Simulation summary

At the r²SCAN level, Hf4Ru12C3 (space group P4/mmm) shows a V/N of 13.8 Å³/atom. According to HSE06@PBE, anosovite-type tritantalum pentanitride (ε_[100] = +1.5%, uniaxial) has a theoretical electronic band gap of 2.37 eV. According to r²SCAN, Na2CeCuF8 (space group P-1) has an electron effective mass along a of 5.6 m₀. At the r²SCAN level, Ti3Ni4Ge4 (space group Immm) shows a formation energy per atom of -0.61 eV atom⁻¹.